Simulation summary

compound, space group, functional, r2SCAN-calculated average linear thermal expansivity at room temperature [ppm/K], r2SCAN average linear TEC in the range 300–1000 K [ppm/K], r2SCAN-calculated mean Grüneisen constant at room temperature, (∂P/∂T)_V at room temperature (r2SCAN) [MPa/K]
Sc2InS4, Fd-3m, "r²SCAN, quasi-harmonic to first order", 14.9, 15.9, 1.57, 2.65
Ba2NiReO6, Fm-3m, "r²SCAN, quasi-harmonic to first order", 11.3, 12.3, 1.79, 4.82